Calculated properties

[r²SCAN+D4] cubic sodium hydride (NaH) (#225): unit-cell volume (Z = 4) = 109.3 Å³, volume per atom = 13.66 Å³
[SevenNet-0 (machine-learned potential)] trigonal B2PSb (#156): unit-cell volume = 60.35 Å³, number of formula units Z = 1
[GGA-PBE] Li6PbO5 (I4mm): unit-cell volume (Z = 2) = 246.7 Å³
[HSEsol] hexagonal chromium(II) sulfide (CrS) (#194) (remark: not the ground state; doubtful): unit-cell volume (4 atoms) = 64.78 Å³, volume per atom = 16.20 Å³
[r²SCAN] trigonal PaO2Cl (#164): unit-cell volume = 134.2 Å³, number of formula units Z = 2
[r²SCAN] rhombohedral GaCdInO4 (#160): unit-cell volume (hexagonal axes) = 267.3 Å³, number of formula units Z = 3
[r²SCAN] hexagonal Zr4GaC3 (#194): unit-cell volume = 241.1 Å³, number of formula units Z = 2, volume per atom = 15.07 Å³
[PET-OMAD-S+D3(BJ) (machine-learned potential)] tetragonal PbZn4SSe4 (#119): unit-cell volume (20 atoms) = 469.2 Å³
[rev-vdW-DF2] monoclinic LuClBr2 (#12): unit-cell volume (Z = 4) = 507.8 Å³, volume per atom = 31.74 Å³
[r²SCAN] tetragonal Co3Rh4ZnAl4 (#123): unit-cell volume (12 atoms) = 152.0 Å³
[GGA-PBEsol] tetragonal SrAg2O4 (#88): unit-cell volume (28 atoms) = 378.8 Å³
[PET-OMat-S (machine-learned potential)] hexagonal ScNbInC (#187): unit-cell volume (8 atoms) = 136.8 Å³
[PET-OMat-S (machine-learned potential)] rhombohedral SnGeSeTe (#160): unit-cell volume (hexagonal axes) = 342.1 Å³, number of formula units Z = 3, volume per atom = 28.51 Å³
[PET-OMat-S (machine-learned potential)] hexagonal Ta4WN5 (#187): unit-cell volume = 108.5 Å³, number of atoms in the cell = 10
[HSE] hexagonal HfMo6P4 (#187): unit-cell volume (11 atoms) = 159.6 Å³
[PET-OMat-S (machine-learned potential)] rhombohedral Zn5CdO6 (#155): unit-cell volume (hexagonal axes) = 453.4 Å³, number of formula units Z = 3
[r²SCAN] orthorhombic CrIr3Ru2 (#38): unit-cell volume (Z = 2) = 162.7 Å³
[r²SCAN+D3(BJ)-ATM] orthorhombic ordered CuIn0.5Ga0.5O2 (#51): unit-cell volume = 195.0 Å³, number of atoms in the cell = 16, volume per atom = 12.19 Å³
[DFT-LDA] cubic CuIn4GaS8 (#216): unit-cell volume (Z = 4) = 1146 Å³, volume per atom = 20.46 Å³
[GGA-PBE] cubic ordered Hf0.5Ti0.5Re (#225): unit-cell volume = 262.6 Å³, number of atoms in the cell = 16
[r²SCAN+rVV10] Os3C4O4Br8 (P-1): unit-cell volume = 422.6 Å³, number of atoms in the cell = 19, volume per atom = 22.24 Å³
[GGA-PBE] tetragonal Tm7Co4InGe12 (#83): unit-cell volume = 442.6 Å³, number of formula units Z = 1
[MACE-MPA-0 (machine-learned potential)] Cd2STe (P3m1): unit-cell volume = 125.9 Å³, number of atoms in the cell = 4
[r²SCAN+U] triclinic Cu3O2(O2) (#2): unit-cell volume = 70.70 Å³, number of atoms in the cell = 7